Simulation summary

formula & space group & system & method & remark & result \\
\hline
Ti$_{3}$CSb & Imma & double counting: fixed, bands: r2scan, kelvin: 600 & r2SCAN+DMFT at 600 K with a fixed double counting & - & minimum of the magnetic-ion character at the VBM and at the CBM (DMFT, 0 if gapless or if the gap is set by a wide band) 0.00 %; electronic heat capacity coefficient by DMFT 8.65 mJ/(mol K²) \\
VCuCaTe$_{3}$ & P2$_{1}$/m & - & r2SCAN+rVV10 & - & energy above hull (E$_{hull}$) 82 meV per atom; E$_{coh}$ per atom 3.97 eV/atom; D(E$_{F}$) 0.48 per eV per atom; unrenormalized Sommerfeld coefficient γ$_{0}$ 6.78 mJ/(mol K²); mass density 5.92 g/cm3; formation enthalpy with spin-orbit coupling -0.828 eV/atom \\
AuIn2 with Cu on 3 of 7 Au sites & - & - & r2SCAN meta-GGA & - & relative volume of formation -0.388 %; enthalpy of formation from the elements -0.209 eV/atom; reaction energy for formation from competing phases -0.023 eV/atom \\
NiLiBr$_{4}$ & P2$_{1}$/c & - & r2SCAN+U+rVV10 & - & energy above hull (E$_{hull}$) 121 meV per atom; D(E$_{F}$) 0.22 per eV per atom; unrenormalized Sommerfeld coefficient γ$_{0}$ 3.06 mJ/(mol K²); mass density 4.55 g/cm3 \\
NiLaF$_{5}$ & C2/c & - & r2SCAN+U & - & vibrational entropy S$_{vib}$ at T = 50 K 20.3 J/(mol K); vibrational entropy S$_{vib}$ at T = 100 K 61.6 J/(mol K); vibrational entropy S$_{vib}$ at T = 200 K 137.9 J/(mol K); vibrational entropy S$_{vib}$ at T = 298 K 195.3 J/(mol K); vibrational entropy S$_{vib}$ at T = 600 K 309.4 J/(mol K); vibrational entropy S$_{vib}$ at T = 1000 K 396.2 J/(mol K) \\
Sr$_{2}$BaGeO & P4/mmm & - & r2SCAN+rVV10 & - & energy above hull (E$_{hull}$) 63 meV per atom; E$_{coh}$ per atom 4.17 eV/atom; D(E$_{F}$) 0.015 per eV per atom; unrenormalized Sommerfeld coefficient γ$_{0}$ 0.15 mJ/(mol K²); mass density 4.90 g/cm3 \\
amorphous Co90Hf10 & - & - & r2SCAN meta-GGA & a learned potential made the glass; some cells are partly ordered & S$_{vib}$(300 K) 3.76 k_B per atom; zero-point energy 34.5 meV per atom \\
AlTi$_{3}$Co$_{4}$ & Im-3m & cell parameters taken from Co$_{4}$Ti$_{3}$Fe & PBEsol+DMFT & - & electronic specific-heat coefficient γ 44.304 mJ/(mol K²) \\
ZrMgSb & I4/mmm & - & r2SCAN meta-GGA & - & energy above hull (E$_{hull}$) 48 meV per atom; E$_{coh}$ per atom 3.91 eV/atom; D(E$_{F}$) 0.47 per eV per atom; unrenormalized Sommerfeld coefficient γ$_{0}$ 3.33 mJ/(mol K²); mass density 5.59 g/cm3; formation enthalpy with spin-orbit coupling -0.589 eV/atom \\
MoTaN$_{2}$ & P-6m2 & - & PBEsol+DMFT & - & electronic specific-heat coefficient γ 5.276 mJ/(mol K²) \\
ZnPt$_{2}$Y$_{3}$ & P4/mmm & - & r2SCAN meta-GGA & - & energy above hull (E$_{hull}$) 47 meV per atom; E$_{coh}$ per atom 5.19 eV/atom; D(E$_{F}$) 0.54 per eV per atom; unrenormalized Sommerfeld coefficient γ$_{0}$ 7.62 mJ/(mol K²); mass density 9.29 g/cm3; formation enthalpy with spin-orbit coupling -0.972 eV/atom \\
NpUCs$_{2}$S$_{4}$ & P2/m & - & r2SCAN+rVV10 & - & energy above hull (E$_{hull}$) 0.0 meV per atom; E$_{coh}$ per atom 4.95 eV/atom; D(E$_{F}$) 0.17 per eV per atom; unrenormalized Sommerfeld coefficient γ$_{0}$ 3.12 mJ/(mol K²); mass density 6.00 g/cm3; formation enthalpy with spin-orbit coupling -1.814 eV/atom \\